Calculated properties

m-O2Zr, substitutional magnesium impurity at the zirconium site neighboring an oxygen monovacancy by DFT (r2SCAN) (remark: the host may rearrange around Mg_Zr–v_O(+2)) => transition level ε(0/2+) measured from the VBM 0.28 eV
CaFe2Ni3 (P6/mmm) by PBEsol+DMFT => maximum long-time d-shell magnetic moment in the paramagnetic phase 2.396 Bohr magnetons, highest instantaneous on-site magnetic moment of the d electrons 2.623 Bohr magnetons
CrSbSe4 (C2/m) by r²SCAN+rVV10 => density of states at the Fermi energy including spin-orbit interaction 0.19 per eV per atom
SrPbO2 (P21/m) by r²SCAN+rVV10 => density 7.80 g cm⁻³, decomposition energy ΔEd (compound minus competing phases) 58 meV per atom, E_coh 4.79 eV atom⁻¹
EuRu2P2 (I4/mmm), Os substituting for Ru, 1 in 10 by DFT-PBEsol => substitution energy 0.67 eV
TaFeRuGa (F-43m) by hybrid DFT (HSE06) => high-frequency dielectric constant 20.6, optical refractive index 4.54, birefringence 0.000, sub-bandgap reflectance 0.408, electronic polarisability 11.3 Å³ per formula unit
chalcopyrite CuBSe2 (I-42d), (110) surface, 5.6 Å film by hybrid DFT (HSE06) => surface electron affinity (EA) 4.11 eV
CdMg14O16Zn (P4/mmm), temp. 600 K by DFT (r2SCAN) => lattice heat conductivity 7.8 W/(m·K), isotopically pure lattice thermal conductivity 7.9 W/(m·K), phonon thermal conductivity κph in grains of size 100 nm 5.0 W/(m·K), lattice thermal diffusivity 2.0 mm²/s, isochoric heat capacity Cv 4.00 MJ/(m³ K), heat-capacity-weighted anharmonic phonon linewidth as a percentage of frequency 3.3
Cu4TiS4 (I-42m) by BLYP => ΔHf -0.67 eV atom⁻¹
tetragonal CuInSe2 (110)/cubic CuI (110) interface by r²SCAN+rVV10 => W_sep 0.73 J/m2, minimum film–substrate interatomic distance 2.34 angstrom, interface dipole 0.19 eV
CdS2Zn (R3m) by PET-OMat-S (machine-learned potential) => V/N 23.1 Å³/atom
CaS4Sc2 (Pnma), substitutional cobalt impurity at the scandium site, Wyckoff 4c, x = 0.09, y = 0.25, z = 0.9, in the chemical potential limit that most favors the defect by r²SCAN with HSE06 band edges => formation energy with the Fermi level at midgap 1.12 eV
orthorhombic Sb2Se3 (Pnma), Se 3d core level, reference: 2H-NbSe2, in space group 194 by DFT (r2SCAN) => binding energy EB (E_VBM = 0) 53.23 eV, core-level shift 0.13 eV, initial-state component of the XPS chemical shift 0.04 eV, core-hole screening contribution to the binding energy shift 0.09 eV
AlCuHg2Te4 (Pmn21) by DFT (r2SCAN) => strong-absorption onset (α = 10 μm⁻¹) 1.841 eV, reflectance at 589 nm 38.53 %, n(589 nm) 3.922, n(193 nm) 1.541, k (193 nm) 2.094
F6LaNaSr (P3) by DFT (r2SCAN) => density of states effective mass for electrons 32 m_e, Nc at 300 K 4.6e+21 cm⁻³, energy offset of the second conduction band from the first 0.09 eV, effective mass of holes 6.8 m_e, effective hole mass for density of states calculations 11 m_e, Nv at 300 K 8.8e+20 cm⁻³
F4La3LuS4 (Imm2) by r²SCAN+D4 => average electron effective mass 0.48 m_e
AcCl3 (P63/m), substitutional hafnium impurity at the actinium site by r²SCAN+rVV10 with HSE06 band edges (remark: further charges may be stable) => full width at half maximum of the emission band at 300 K for hole capture at charge 0 0.48 eV
Li4Nb3O16Sb2V3 (Cm) by hybrid DFT (HSE06) => calculated band-gap energy 1.70 eV
CrFe3Ir4 (I4/mmm), (100) surface, 9.3 Å film by BEEF-vdW (remark: doubtful) => net spin moment 0.82 μB per atom
Ni12Sb3Sn (P4/mmm) by DFT (r2SCAN) => unscreened Drude ħω_p 3.37 eV, minimum unscreened ħω_p over polarizations 3.03 eV, lowest plasmon energy 16.70 eV, −Re(ε)/Im(ε) at a wavelength of 633 nm 0.55, solar absorptance at zero transmittance 39 %, visible transmittance T_vis at a film thickness of 10 nm 28 %
CsGe4Pt4 (I4/m) by DFT (r2SCAN) => net spin moment 0.00 μB per atom
AlF6GaV (P312) by r²SCAN+U => saturation magnetic polarisation Js 0.26 T
AgVO3·H2O (Pnma), interstitial hydrogen, at the allowed chemical potentials that minimize its formation energy by r²SCAN+rVV10 with HSE06 band edges => formation energy with the Fermi level at midgap 0.26 eV
CaCdF6Sn (P312) by DFT (r2SCAN) => electron effective mass in the ab plane 0.83 m_e, effective mass of electrons along the crystallographic c axis 0.69 m_e
CS2V2 (P-3m1) by r²SCAN+rVV10 => V/N 13.6 Å³/atom
CPV2 MAX phase by DFT (r2SCAN) => relative increase in electrical resistivity with temperature at 300 K 0.46 % per K, volume resistivity at 77 K 1.1 μΩ·cm, resistivity of a 8 nm nanowire along the most favorable of the three axes at 300 K 28 μΩ·cm, current-weighted electron mean free path at 300 K 6.8 nm, transport relaxation time τtr (Drude model, 300 K) 14 fs, electronic thermal conductivity κe at 300 K estimated using the Wiedemann-Franz law 38 W/(m·K)
AsC2GaNb4 (P-6m2) by DFT (r2SCAN) => avg. Bader charge (Nb) 1.39 e, avg. Bader charge (Ga) -0.73 e, avg. Bader charge (C) -1.87 e, avg. Bader charge (As) -1.10 e
STl2 (C2/m) by WC (remark: doubtful: it includes the strain energy of another functional's geometry) => ΔHf -0.32 eV atom⁻¹ [experimental value: STl2 (R-3): formation enthalpy = -97.1 kJ/mol (298 K)]
CaCu2S4Sn (I-42m) by DFT (r2SCAN) => Kurtz–Perry effective second-harmonic generation coefficient dKP 22.8 pm/V, maximum second-order NLO coefficient d for co-polarized fundamental and SH waves 31.2 pm/V, Miller's delta 0.101 pm/V
CuNi6Ti5 (Immm) by r²SCAN+rVV10 => density of states within about 0.4 eV of the Fermi energy 0.909 states/eV per atom
In3AlN3P (P3m1) by HISS => calculated smallest valence-to-conduction band gap at the same k-point 0.277 eV
A15 V3Pd (Pm-3n) by hybrid DFT (HSE06) => ΔHf -0.17 eV atom⁻¹